DFT results

compound, symmetry, case, method, remark, result
C14H20N2O4, "C2/c, no. 15", -, r2SCAN+rVV10, -, formation energy -0.28 eV/atom
Cd2GeSiP4, "I-4, no. 82", "samarium on the cadmium site, on the 2c site with fractional coordinates (0, 0.5, 0.25)", r2SCAN with HSE06 band edges, 4f levels left out, transition level above valence band (+1/0) 1.72 eV; transition level below conduction band (+1/0) 0.36 eV; transition level above valence band (0/-1) 1.89 eV; transition level below conduction band (0/-1) 0.19 eV
double perovskite Sr2AlTaO6, Fm-3m, "+3% biaxial strain in the (110) plane, other dimensions held", PET-OMat-S+D3(BJ) (machine-learned potential), -, "energy relative to the unstrained cell 26.49 meV/atom; mean in-plane stress, positive in tension 11.03 GPa"
W2NbIr, Ama2, -, PET-OMAD-S (machine-learned potential), -, bulk modulus 279 GPa
cesium rubidium thallium oxide (Cs2RbTlO3), "C2/m, no. 12", -, r2SCAN+rVV10, -, mean Bader charge (Cs) 0.81 e; mean Bader charge (Rb) 0.82 e; mean Bader charge (Tl) 1.26 e; mean Bader charge (O) -1.23 e
francium platinum sulfide (Fr2Pt3S4), "Fmmm, no. 69", -, r2SCAN+rVV10, -, electron mass (along a) 0.68 m_e; electron mass (along b) 1.3 m_e; electron mass (along c) 2.5 m_e
titanium nickel phosphide (TiNi4P2), "P42/mnm, no. 136", -, DFT (r2SCAN), -, "electrons per atom (filled shells, Ti 3d) 3.0; band centre from the Fermi level (filled shells, Ti 3d) -2.16 eV; electrons per atom (filled shells, Ni 3d) 8.8; band centre from the Fermi level (filled shells, Ni 3d) -2.43 eV; electrons per atom (filled shells, P 3p) 3.9; band centre from the Fermi level (filled shells, P 3p) -5.61 eV"
Hf2ZrIrAu2Al3, "Amm2, no. 38", -, DFT (r2SCAN), -, reflectance (450 nm) 45 %; reflectance (550 nm) 48 %; reflectance (633 nm) 49 %; reflectance (650 nm) 50 %
AsSCl, "P21/c, no. 14", -, r2SCAN+rVV10 shifted to the HSE06 gap, -, onset of direct absorption at 1 per μm 3.22 eV; calculated onset above band gap 0.25 eV; onset of direct absorption at 10 per μm 3.88 eV; direct absorption at 589 nm 0.00 per μm; efficiency of an ideal solar cell 0.5 μm thick by direct absorption 2.5 %
alpha-vanadium pentoxide, -, "nitrogen on the oxygen site, Wyckoff position 4e at (0.25, 0.57, 1.0)", hybrid DFT (HSE06), -, transition level above valence band (+3/+2) 1.80 eV; transition level below conduction band (+3/+2) 1.46 eV
CuPt2S4, P2/m, holes, r2SCAN + spin-orbit coupling, "The undoped crystal's own electrons and holes change the coefficient by 10 μV/K or more up to 10¹⁹ per cm³ at 600 K and up to 10²⁰ at 900 K, and the second set's often at heavier doping and lower temperature too. Those values, of which some even have their sign reversed, hang on the gap, and on giving electrons and holes the same relaxation time. r2SCAN usually makes a gap too narrow. HSE06 gives these bands a gap of 0.98 eV", "highest power factor over relaxation time (with a coefficient of at least 100 microvolt per K, 300 K) 27 ×10¹⁰ W/(m K² s)"
barium calcium osmium oxide (Ba2CaOsO6), "Fm-3m, no. 225", -, hybrid DFT (HSE06), -, calculated band gap 0.79 eV
Sr-Pt-Sn compound Sr2Pt3Sn, "R-3m, no. 166", -, DFT (r2SCAN), "metallic, and in good metals electrons carry most of the heat", electronic thermal conductivity by Wiedemann Franz at 300 K 36 W/(m K); bulk over shear modulus 2.64; longitudinal sound speed 3.74 km/s; transverse sound speed 1.88 km/s; mean sound speed 2.10 km/s; Debye temperature 225 K; minimum lattice thermal conductivity 0.54 W/(m K)
Mn-Ir compound MnIr4, "I4/m, no. 87", "double counting: fixed, bands: r2scan, kelvin: 600", r2SCAN+DMFT at 600 K with a fixed double counting, -, "magnetic ions' share of the states at the poorer edge of the gap by DMFT, taken as 0 if there is no gap or a wide band sets it 0.00 %"
lithium cadmium indium chloride (LiCdIn2Cl5), "Cmc21, no. 36", -, r2SCAN+rVV10, -, "band centre from the valence band top (filled shells, Cl 3p) -3.27 eV"
Sr2Bi2Se7, Imma, -, rev-vdW-DF2, -, density of states within about 0.4 eV of the Fermi level 0.303 states/eV per atom